beta-GaSe in P63/mmc, hexagonal, antimony replacing selenium by r²SCAN+rVV10 with HSE06 band edges -> zero-phonon transition energy for electron capture by the q = 0 defect 1.63 eV, structural relaxation energy after a defect of charge 0 captures an electron 0.26 eV, avg. phonon energy (e⁻ capture at q = 0) 18 meV, lower bound on the electron–phonon coupling strength (Huang–Rhys S) for electron capture at defect charge 0 14.2, classical barrier for electron capture by multiphonon emission at a center of charge 0 1.78 eV, PL peak position for radiative electron capture by the 0 charge state 1.37 eV
orthorhombic Ag2SnSe2S in Cmc21, orthorhombic, antimony replacing tin by r²SCAN+rVV10 with HSE06 band edges (remark: further charges may be stable) -> zero-phonon transition energy for electron capture by the q = +1 defect 0.51 eV, structural relaxation energy after a defect of charge +1 captures an electron 0.37 eV, avg. phonon energy (e⁻ capture at q = +1) 24 meV, classical barrier for electron capture by multiphonon emission at a center of charge +1 0.01 eV
rhombohedral MgTiN2 in R-3m, rhombohedral, titanium vacancy by r²SCAN with HSE06 band edges (remark: By its imaginary polar vibration the perfect crystal would distort at 0 K, and these numbers are for the undistorted form) -> zero-phonon energy for hole capture at a centre of charge +1 0.92 eV, relaxation energy E_rel (hole capture, initial charge +1) 0.63 eV, ⟨ħω⟩ (h⁺ capture, initial q = +1) 79 meV, lower-bound estimate of the Huang–Rhys parameter S for hole trapping in charge state +1 8.0, classical hole capture barrier from the configuration coordinate diagram (initial charge +1) 0.03 eV
monoclinic Cd3(AsO4)2 in P21/c, monoclinic, lithium replacing cadmium, site 4e at 0.36 0.69 0.63 by r²SCAN with HSE06 band edges (remark: further charges may be stable) -> zero-phonon transition energy for electron capture by the q = 0 defect 2.34 eV, structural relaxation energy after a defect of charge 0 captures an electron 1.63 eV, avg. phonon energy (e⁻ capture at q = 0) 50 meV, lower bound on the electron–phonon coupling strength (Huang–Rhys S) for electron capture at defect charge 0 32.6, classical barrier for electron capture by multiphonon emission at a center of charge 0 0.08 eV
tetragonal AgZn2AlS4 in I-42m, tetragonal, ytterbium replacing silver by r²SCAN with HSE06 band edges -> zero-phonon transition energy for electron capture by the q = +2 defect 2.44 eV, structural relaxation energy after a defect of charge +2 captures an electron 0.12 eV, PL peak position for radiative electron capture by the +2 charge state 2.32 eV, PL FWHM (300 K, electron capture, initial charge +2) 0.19 eV
Na3SbO3 in I-43m, interstitial H by r²SCAN with HSE06 band edges -> zero-phonon energy for hole capture at a centre of charge 0 2.20 eV, relaxation energy E_rel (hole capture, initial charge 0) 1.48 eV, ⟨ħω⟩ (h⁺ capture, initial q = 0) 29 meV, lower-bound estimate of the Huang–Rhys parameter S for hole trapping in charge state 0 50.6, classical hole capture barrier from the configuration coordinate diagram (initial charge 0) 0.09 eV, Eem (radiative h⁺ capture, initial charge 0) 0.73 eV
chalcopyrite ZnGeAs2 in I-42d, tetragonal, native arsenic interstitial by r²SCAN with HSE06 band edges -> zero-phonon transition energy for electron capture by the q = +1 defect 0.53 eV, structural relaxation energy after a defect of charge +1 captures an electron 0.76 eV
monoclinic ZnAu2F8 in P21/c, monoclinic, sulfur replacing fluorine, site 4e at 0.44 0.7 0.28 by r²SCAN with HSE06 band edges -> zero-phonon energy for hole capture at a centre of charge -1 3.27 eV, relaxation energy E_rel (hole capture, initial charge -1) 0.92 eV, ⟨ħω⟩ (h⁺ capture, initial q = -1) 27 meV, lower-bound estimate of the Huang–Rhys parameter S for hole trapping in charge state -1 33.5, classical hole capture barrier from the configuration coordinate diagram (initial charge -1) 1.51 eV, Eem (radiative h⁺ capture, initial charge -1) 2.35 eV
tetragonal GeSiS4 in I-4, tetragonal, native germanium interstitial by r²SCAN with HSE06 band edges (remark: further charges may be stable) -> zero-phonon transition energy for electron capture by the q = +1 defect 2.05 eV, structural relaxation energy after a defect of charge +1 captures an electron 1.32 eV, PL peak position for radiative electron capture by the +1 charge state 0.73 eV, PL FWHM (300 K, electron capture, initial charge +1) 0.63 eV
Ca2TiSnSi2O10 in P-1, interstitial H by r²SCAN with HSE06 band edges (remark: further charges may be stable) -> zero-phonon energy for hole capture at a centre of charge 0 3.71 eV, relaxation energy E_rel (hole capture, initial charge 0) 1.04 eV, ⟨ħω⟩ (h⁺ capture, initial q = 0) 83 meV, lower-bound estimate of the Huang–Rhys parameter S for hole trapping in charge state 0 12.6, classical hole capture barrier from the configuration coordinate diagram (initial charge 0) 1.72 eV, Eem (radiative h⁺ capture, initial charge 0) 2.67 eV
beta-Si3N4 in P63/m, Al on Si's site by DD-RSH-CAM (remark: further charges may be stable) -> zero-phonon transition energy for electron capture by the q = 0 defect 5.50 eV, structural relaxation energy after a defect of charge 0 captures an electron 1.05 eV, avg. phonon energy (e⁻ capture at q = 0) 87 meV, lower bound on the electron–phonon coupling strength (Huang–Rhys S) for electron capture at defect charge 0 12.0, classical barrier for electron capture by multiphonon emission at a center of charge 0 4.75 eV, PL peak position for radiative electron capture by the 0 charge state 4.46 eV
SrSnO3 in Imma, N on O's site, site 8g at 0.25 0.04 0.25 by HSE06 (remark: The perfect crystal gains by a distortion that a defect or a carrier set off in another calculation, so it is probably unstable at 0 K, and these numbers are for the undistorted form) -> zero-phonon energy for hole capture at a centre of charge -1 2.24 eV, relaxation energy E_rel (hole capture, initial charge -1) 1.10 eV, ⟨ħω⟩ (h⁺ capture, initial q = -1) 50 meV, lower-bound estimate of the Huang–Rhys parameter S for hole trapping in charge state -1 22.0, classical hole capture barrier from the configuration coordinate diagram (initial charge -1) 0.30 eV, Eem (radiative h⁺ capture, initial charge -1) 1.14 eV
wolframite-type ScNbO4 in P2/c, W on Nb's site by HSE06 -> zero-phonon energy for hole capture at a centre of charge 0 4.00 eV, relaxation energy E_rel (hole capture, initial charge 0) 0.97 eV, ⟨ħω⟩ (h⁺ capture, initial q = 0) 92 meV, lower-bound estimate of the Huang–Rhys parameter S for hole trapping in charge state 0 10.5, classical hole capture barrier from the configuration coordinate diagram (initial charge 0) 2.38 eV, Eem (radiative h⁺ capture, initial charge 0) 3.04 eV
monoclinic InNbO4 in C2/m, monoclinic, niobium-on-indium antisite by r²SCAN with HSE06 band edges -> zero-phonon energy for hole capture at a centre of charge +1 3.66 eV, relaxation energy E_rel (hole capture, initial charge +1) 0.61 eV, ⟨ħω⟩ (h⁺ capture, initial q = +1) 84 meV, lower-bound estimate of the Huang–Rhys parameter S for hole trapping in charge state +1 7.2, classical hole capture barrier from the configuration coordinate diagram (initial charge +1) 3.85 eV, Eem (radiative h⁺ capture, initial charge +1) 3.05 eV
tetragonal Mg2ZnN2 in I4/mmm, tetragonal, aluminum replacing zinc by r²SCAN with HSE06 band edges -> zero-phonon energy for hole capture at a centre of charge 0 0.89 eV, classical hole capture barrier from the configuration coordinate diagram (initial charge 0) 0.05 eV
HfO2 in Pca21, interstitial Au by r²SCAN with HSE06 band edges (remark: further charges may be stable) -> zero-phonon transition energy for electron capture by the q = 0 defect 3.07 eV, structural relaxation energy after a defect of charge 0 captures an electron 1.08 eV, avg. phonon energy (e⁻ capture at q = 0) 59 meV, classical barrier for electron capture by multiphonon emission at a center of charge 0 0.91 eV, PL peak position for radiative electron capture by the 0 charge state 1.99 eV, PL FWHM (300 K, electron capture, initial charge 0) 0.66 eV